First-principles data

Task: estimate the PBEsol result for V2AuCu (No. 123).
Answer: volume of the unit cell (Z = 1) 54.12 Å³

Task: estimate the PBE result for La2YLuO6 (Cm).
Answer: volume of the unit cell (Z = 2) 299.7 Å³

Task: estimate the PBEsol result for Co2HfGa2 (I4/mmm).
Answer: volume of the unit cell (Z = 2) 141.5 Å³

Task: estimate the PBE result for MgCr2Se4 (No. 227).
Answer: volume of the unit cell 1243 Å³ and number of atoms in the cell 56

Task: estimate the PBEsol result for anatase IrO2.
Answer: volume of the unit cell (Z = 4) 144.0 Å³ and volume per atom 12.00 Å³

Q: What does r2SCAN give for LaMgRh3Si (P-6m2)?
A: The volume of the unit cell (6 atoms) is 104.9 Å³.

Task: estimate the PBEsol result for ThCu2Si2 (No. 139).
Answer: volume of the unit cell 161.6 Å³, number of formula units Z 2 and volume per atom 16.16 Å³

Q: What does r2SCAN+rVV10 give for BiGeSe4 (No. 15)?
A: The volume of the unit cell (48 atoms) is 1462 Å³.

Task: estimate the r2SCAN-L result for Nb3Ni2 (I4/mmm).
Answer: volume of the unit cell (10 atoms) 150.4 Å³

Q: What does r2SCAN give for Li2SnTe3 (No. 9)?
A: The volume of the unit cell is 786.1 Å³ and the number of formula units Z is 4.

Task: estimate the r2SCAN+rVV10 result for K2C6O4Br2·2H2O (P21/c).
Answer: volume of the unit cell (Z = 2) 515.6 Å³

Task: estimate the HSE06 result for Cs3RhCl6 (R-3).
Answer: volume of the unit cell (hexagonal axes) 1038 Å³ and number of atoms in the cell 30

Task: estimate the PBEsol result for Ti4Co5Ag (No. 123).
Answer: volume of the unit cell 127.5 Å³ and number of atoms in the cell 10

Task: estimate the r2SCAN+U result for KGaUCl6 (No. 163).
Answer: volume of the unit cell (18 atoms) 607.1 Å³ and volume per atom 33.73 Å³

Q: What does r2SCAN+rVV10 give for LuTa7O19 (No. 188)?
A: The volume of the unit cell is 657.2 Å³ and the number of formula units Z is 2.

Task: estimate the PBEsol+U result for SrMg2Au (No. 63).
Answer: volume of the unit cell 406.4 Å³ and number of atoms in the cell 16

Task: estimate the r2SCAN result for CaPb3TeS3 (Pm-3m).
Answer: volume of the unit cell (8 atoms) 227.0 Å³ and volume per atom 28.37 Å³

Task: estimate the LDA result for Cs2KIn2I5 (No. 12).
Answer: volume of the unit cell (20 atoms) 875.0 Å³ and volume per atom 43.75 Å³

Task: estimate the PET-OMat-S (machine-learned potential) result for AuAgAl4 (No. 66).
Answer: volume of the unit cell 426.8 Å³, number of formula units Z 4 and volume per atom 17.78 Å³

Task: estimate the r2SCAN result for Tl2GeO3 (No. 36).
Answer: volume of the unit cell 450.5 Å³, number of formula units Z 4 and volume per atom 18.77 Å³

Task: estimate the r2SCAN result for Mn3FeAl4 (P4/mmm).
Answer: volume of the unit cell 109.0 Å³ and number of atoms in the cell 8

Task: estimate the PBEsol result for ordered Sn0.5Si0.25Ge0.25Te2 (No. 47).
Answer: volume of the unit cell 382.1 Å³ and number of atoms in the cell 12

Q: What does PET-MAD-S 1.6 (machine-learned potential) give for cubic perovskite PbSnO3?
A: The volume of the unit cell (5 atoms) is 67.90 Å³ and the volume per atom is 13.58 Å³.

Q: What does LDA give for cubic SrZrO3?
A: The volume of the unit cell is 68.89 Å³, the number of formula units Z is 1 and the volume per atom is 13.78 Å³.